Computed values

SCAN predicts that Ta2GeB (No. 194) has a conventional cell volume (8 atoms) of 115.4 Å³ and a volume per atom of 14.42 Å³.
r²SCAN predicts that AlMnCr (No. 107) has a conventional cell volume (6 atoms) of 84.30 Å³.
GGA-PBE predicts that Pb2GeSi (C2/m) has a conventional cell volume (16 atoms) of 509.0 Å³.
r²SCAN gives Zn2MgSr2 (No. 127) a conventional cell volume (10 atoms) of 296.9 Å³ and a volume per atom of 29.69 Å³.
r²SCAN gives AgCSe3 (R-3c) a conventional cell volume (hexagonal axes) of 669.8 Å³ and a number of formula units Z of 6.
PET-MAD-S 1.6+D3(BJ) (machine-learned potential) predicts that AuPF4 (No. 65) has a conventional cell volume (12 atoms) of 181.9 Å³.
MACE-MPA-0 (machine-learned potential) predicts that TiTaSiC3 (No. 156) has a conventional cell volume of 75.24 Å³, a number of atoms in the cell of 6 and a volume per atom of 12.54 Å³.
GGA-PBEsol predicts that Y4Pt4GaSn (P4/mnc) has a conventional cell volume of 418.7 Å³ and a number of atoms in the cell of 20.
r²SCAN predicts that anti-B-sesquioxide-type Mg3N2 (No. 12) has a conventional cell volume (Z = 6) of 345.1 Å³ and a volume per atom of 11.50 Å³.
r²SCAN predicts that VC (No. 194) has a conventional cell volume (8 atoms) of 72.24 Å³.
HISS predicts that In2Ga4AsP3BiSb (No. 5) has a conventional cell volume (Z = 2) of 601.5 Å³.
r²SCAN gives zincblende CdTe a conventional cell volume (Z = 4) of 282.0 Å³.
GGA-PBEsol gives ZnMnCa2O6 (No. 123) a conventional cell volume of 107.9 Å³ and a number of atoms in the cell of 10.
SevenNet-l3i5+D3(BJ) (machine-learned potential) gives In5Al3P4As4 (Cm) a conventional cell volume of 792.1 Å³, a number of atoms in the cell of 32 and a volume per atom of 24.75 Å³.
rev-vdW-DF2 gives Au3Tm (No. 59) a conventional cell volume of 153.4 Å³ and a number of formula units Z of 2.
HSE12s gives Al4RhCoIr (No. 38) a conventional cell volume (14 atoms) of 194.2 Å³.
r²SCAN gives Ta4TiAlInLa4O20 (No. 2) a conventional cell volume (31 atoms) of 467.5 Å³.
r²SCAN gives Au5Ca (No. 216) a conventional cell volume (24 atoms) of 473.4 Å³ and a volume per atom of 19.73 Å³.
r²SCAN predicts that In2Ga2BAs5 (R3m) has a conventional cell volume (hexagonal axes) of 697.7 Å³ and a number of atoms in the cell of 30.
r²SCAN gives InAu3Mn (No. 11) a conventional cell volume (Z = 2) of 188.3 Å³.
r2SCAN+rVV10 gives Bi4LaCs5Te10 (No. 63) a conventional cell volume (Z = 4) of 3266 Å³.
r²SCAN predicts that AuSc2Y (No. 71) has a conventional cell volume of 192.8 Å³ and a number of atoms in the cell of 8.
GGA-PBE gives Zr2GeSiTe8 (No. 47) a conventional cell volume of 382.6 Å³, a number of formula units Z of 1 and a volume per atom of 31.88 Å³.
SevenNet-l3i5 (machine-learned potential) gives NiPt2Ti3Si3 (No. 8) a conventional cell volume of 579.9 Å³, a number of atoms in the cell of 36 and a volume per atom of 16.11 Å³.
GGA-PBEsol predicts that Pd2HfLi (No. 225) has a conventional cell volume of 249.4 Å³ and a number of atoms in the cell of 16.
LDA gives Ti2PbCaO6 (No. 123) a conventional cell volume (Z = 1) of 114.0 Å³.
LDA predicts that Mg5S4Se (No. 139) has a conventional cell volume of 348.5 Å³ and a number of formula units Z of 2.
GGA-PBEsol predicts that NbV (No. 65) has a conventional cell volume of 61.27 Å³ and a number of formula units Z of 2.
PET-OMAD-S+D3(BJ) (machine-learned potential) gives C10H12O8 (No. 2) a conventional cell volume (30 atoms) of 286.3 Å³.
r²SCAN gives AlAuSi2 (No. 12) a conventional cell volume of 2994 Å³ and a number of atoms in the cell of 160.
SevenNet-l3i5 (machine-learned potential) gives MnFeCo2Ni6 (Pm) a conventional cell volume (Z = 1) of 105.6 Å³.
HSE06 predicts that Ag2LaCd (No. 166) has a conventional cell volume (hexagonal axes, Z = 3) of 289.0 Å³.